Simulation summary

1. Co₂Si(001) on BaO(100): r²SCAN+rVV10 with HSE06 band edges (remark: this method failed a lab check: a barrier's change between two metals on one substrate) electron Schottky barrier 1.65 eV, hole Schottky barrier 1.58 eV
2. Sc₀.₈Si₀.₂O₁.₆ on 4H-SiC: r²SCAN with hybrid band edges (remark: a learned potential made the glass; this method failed a lab check: barrier for electrons) electron barrier height 1.059 eV
3. LaIr₅/CdTe(001) contact: r²SCAN with HSE06 band edges (remark: this method failed its lab check) electron Schottky barrier 0.17 eV, hole Schottky barrier 1.07 eV
4. Er/CdTe(001) contact: r²SCAN with HSE06 band edges (remark: this method failed a lab check: a barrier's change between two contacts on one III–V crystal; this method failed a lab check: a barrier's change between two nitrides or other such compounds on Si or Ge; 4f levels left out) electron Schottky barrier -0.274 eV, hole Schottky barrier 1.52 eV